rhombohedral Ag3Cl8HgNa3 (R-3m) by r²SCAN -> E_above_hull 11 meV/atom, cohesion energy 2.76 eV per atom, density 4.18 g/cm3, SOC-corrected formation energy -1.240 eV per atom
cubic AgAlF6Tl2 (Fm-3m) by r²SCAN -> E_above_hull 0.0 meV/atom, cohesion energy 4.19 eV per atom, density 7.15 g/cm3, SOC-corrected formation energy -2.560 eV per atom